Calculated properties

r2SCAN+U predicts that orthorhombic dinickel trioxide [Fddd] has a unit-cell volume (Z = 16) of 772.8 Å³. PET-OMAD-S (machine-learned potential) gives triclinic Zn3MgCdO5 [P1] a cell volume V of 125.7 Å³ and a number of formula units Z of 1. rVV10 predicts that trigonal Ti4S2Se5Te [P3m1] has a unit cell volume of 269.3 Å³ and a number of formula units Z of 1. LDA gives rhombohedral AlGa2InO6 [R3] a unit-cell volume (hexagonal axes) of 296.6 Å³, a number of formula units Z of 3 and a volume per atom of 9.888 Å³.